Simulation summary

the GaSb0.875As0.125/InP0.125As0.875 interface, coherently strained to (001)-oriented GaSb was studied in HSE06 + SOC, where its Ec(second layer) - Ec(first layer) equals -0.653 eV, its Ev(first layer) - Ev(second layer) equals 0.559 eV, its theoretical Eg(first layer) equals 0.438 eV and its theoretical Eg(second layer) equals 0.344 eV.
Within DFT-r2SCAN, intermetallic ZrTiGa [P63/mmc, no. 194] is found to have a reflectivity (450 nm) of 53 %, a reflectivity (550 nm) of 52 %, a reflectivity (633 nm) of 52 % and a reflectivity (650 nm) of 53 %.
Within DFT-r2SCAN, Ce8C4O3 [C2/m, no. 12] is found to have a formation energy of -1.44 eV/atom.
intermetallic Gd3CoSn [Pm-3m, no. 221] was studied in DFT-r2SCAN, where its lowest zone-center optical phonon frequency (negative if imaginary) equals 58.72 cm^-1.
Na22Sb7S31 [P1, no. 1] was studied in DFT-r2SCAN (remark: the magnetic order is undecided), where its net magnetic moment μ equals 0.02 μB/atom.
trinickel phosphide (110) on a barium fluoride (110) substrate was studied in r²SCAN+rVV10, where its shortest nearest-neighbour distance across the interface equals 2.05 Å and its interface dipole Δ equals 1.93 eV.
manganese zinc arsenide (MnZn2As2) [R-3m, no. 166] (u: 5.4, double counting: fixed, bands: r2scan, kelvin: 600) was studied in r²SCAN+DMFT at 600 K with U = 5.4 eV and a fixed double counting, where its magnetic-ion contribution to the states at the poorer edge of the DMFT gap (0 if there is no gap or a wide band sets it) equals 0.00 %.
Within r²SCAN + SOC, intermetallic Fe2PtCu [P4/mmm, no. 123] is found to have a MAE density of 5.09 MJ/m³, a MCA energy of 0.82 meV per magnetic atom, a μ₀H_a of 8.7 T, a hardness parameter κ of 1.73, an upper limit of the energy product of 426 kJ/m³ and a spin magnetization of 1.46 T.
Within r²SCAN+rVV10 with HSE06 band edges, a Pm-on-Cd substitution (Pm_Cd) in chalcopyrite CdSiSb2 (remark: further charges may be stable) is found to have a luminescence band width at 300 K for capture of a hole by the defect with charge -1 of 0.25 eV.
Within DFT-HSE06, an O-on-F substitution (O_F) in LiSeF5 [Cc, no. 9] (Wyck. 4a, frac. coords. 0.33 0.48 0.3) is found to have a (+1/0) donor level above the valence band of 1.95 eV, a donor ionization energy (+1/0) of 5.21 eV, an acceptor ionization energy (0/-1) of 2.18 eV and a (0/-1) acceptor level below the conduction band of 4.98 eV.
CaZn2Ga2N4 [Cm] was studied in DFT-PBEsol, where its polycrystalline shear wave velocity equals 3.094 km s⁻¹ and its θD from elastic constants equals 449.6 K.
strontium calcium aluminum arsenide (Sr2CaAl2As4) [C2/m, no. 12] was studied in HSE06 + SOC, where its electrical conductivity per relaxation time σ/τ of the undoped material in its most conductive direction at 600 K equals 0.0061 ×10¹⁸ per Ω m s, its electrical conductivity per relaxation time σ/τ of the undoped material in its most conductive direction at 900 K equals 0.15 ×10¹⁸ per Ω m s, its undoped electrical conductivity over relaxation time along the second principal axis at 600 K equals 0.0030 ×10¹⁸ per Ω m s, its undoped electrical conductivity over relaxation time along the second principal axis at 900 K equals 0.065 ×10¹⁸ per Ω m s, its lowest principal conductivity over scattering time at 600 K without doping equals 0.0010 ×10¹⁸ per Ω m s and its lowest principal conductivity over scattering time at 900 K without doping equals 0.022 ×10¹⁸ per Ω m s.
The (11-20) surface of 4H-AlN [P63mc] (ending in AlN over AlN, from the bulk band edges) was studied in DFT-HSE06, where its E_vac − E_CBM equals 1.50 eV. When AlN (phase not stated) is measured, the surface electron affinity is 1.9 eV (clean surface, approximate).
LaInS2 [R-3m] was studied in DFT-PBEsol, where its me* equals 1.18 mₑ.
Within r²SCAN+U+rVV10, (NH4)2TiF5 [Pnma, no. 62] is found to have a Curie temperature of 0.18 K, a T_MFA of 0.48 K, a Curie–Weiss θ of 0.48 K, an energy width of the spin-wave spectrum of 0.40 meV, a quadratic spin-wave dispersion coefficient of 0.38 meV Å² and an exchange stiffness of 0.00 pJ/m.
Ba2Sr2Ag4Sb3As [Cm, no. 8] was studied in AM05 (remark: doubtful: it includes the strain energy of another functional's geometry), where its formation energy equals -0.81 eV/atom.
Within DFT-HSE06, Cu6MgOF11 [P1, no. 1] is found to have a theoretical minimum direct band gap of 0.07 eV.
Within DFT-r2SCAN, Mg3SiO4F2 norbergite is found to have a me*[001] of 0.45 mₑ, an effective electron mass in the b direction of 0.46 mₑ and an electron effective mass along [100] of 0.47 mₑ.
Within DFT-r2SCAN, LiTaW3Si8N16 [R3m, no. 160] is found to have a shear modulus of elasticity of 67 GPa and a Young's modulus (Y) of 169 GPa.
Within r²SCAN+rVV10, intermetallic Co3Sn2AgIn2 [R3m, no. 160] (constrained to the Co3Ni2AgIn2 lattice) is found to have a net magnetic moment μ of 0.21 μB/atom.
Within DFT-r2SCAN, AuZr6N4 [Cmcm] is found to have a density of electronic states at εF of 0.38 per eV per atom.
intermetallic Sc2Mn3Ir [C2/m, no. 12] was studied in DFT-r2SCAN, where its density ρ equals 7.59 g/cm^3, its energy above the convex hull of competing phases equals -22 meV/atom, its cohesion energy equals 4.62 eV/atom and its DOS(EF) equals 0.74 per eV per atom.
Within r²SCAN with HSE06 band edges, a native Cs interstitial (Cs_i) in Cs2UO2(P2O7) [Pmmn, no. 59] (under the most favorable growth conditions for the defect) (remark: further charges may be stable) is found to have a formation energy at the VBM for charge state +1 of -1.29 eV, a formation energy at the VBM for charge state 0 of 1.73 eV and a formation energy at the VBM for charge state -1 of 6.62 eV.
lead cadmium tin sulfide (Pb3CdSnS5) [R3m, no. 160] was studied in DFT-HSE06, where its lattice parameter a equals 4.124 Å, its lattice parameter c equals 50.53 Å, its density ρ equals 6.782 g/cm^3, its average nearest-neighbour interatomic distance equals 2.890 Å, its shortest Sn–neighbor distance in the first coordination shell equals 2.896 Å and its maximum distance from Sn to its first-shell neighbors equals 2.910 Å.
Within r²SCAN+rVV10, barium oxide (001) (rock salt type) with an antimony(0001) overlayer (remark: this method failed its lab check) is found to have a work of separation of 0.44 J/m2 and a W_adh (upper limit 2 × metal surface energy) of 0.44 J/m2.
Within DFT-r2SCAN, hafnium gallium carbide (Hf4GaC3) [P63/mmc, no. 194] is found to have a shear modulus of elasticity of 144 GPa, a Young's modulus (Y) of 343 GPa, a Poisson's ratio ν of 0.19, a density ρ of 11.8 g/cm^3, a B of 183 GPa and an AU of 0.04.
strontium aluminum molybdenum oxide (Sr4Al6MoO16) [I-4m2, no. 119] was studied in DFT-r2SCAN, where its distance to the convex hull equals 9 meV/atom, its cohesion energy equals 6.15 eV/atom and its density ρ equals 3.38 g/cm^3.
intermetallic Hf2ZrIr [Cmcm, no. 63] was studied in DFT-r2SCAN, where its electric field gradient Vzz at Zr equals 9.08 ×10²¹ V/m² and its electric field gradient asymmetry η at the zirconium nucleus equals 0.75.
Within DFT-r2SCAN, hafnium zirconium selenide (HfZr3Se6) [C2/m, no. 12] is found to have a wavelength of the reflectance dip of 520 nm and a reflectance at the dip of 20 %.
A B-site vacancy (V_B) in Ba7Zr(BO3)6 [R-3, no. 148] was studied in r²SCAN with HSE06 band edges, where its number of unpaired spins in charge state +2 equals 1, its number of unpaired spins in charge state +1 equals 0.00, its number of unpaired spins in charge state 0 equals 1, its number of unpaired spins in charge state -1 equals 0.00 and its number of unpaired spins in charge state -3 equals 0.00.
Within r²SCAN+U, strontium lanthanum cobalt oxide (SrLaCoO4) [I4mm, no. 107] (300 K) is found to have a median free path of the heat carriers of 44 nm, a median group velocity of heat-carrying phonons of 3.4 km s⁻¹ and a median relaxation time τ of the heat carriers of 9.9 ps.
Mn2Pt9Ga [P4/mmm] was studied in DFT-r2SCAN, where its mean Bader atomic volume of manganese equals 9.6 Å³, its mean Bader atomic volume of platinum equals 16.7 Å³ and its mean Bader atomic volume of gallium equals 10.2 Å³.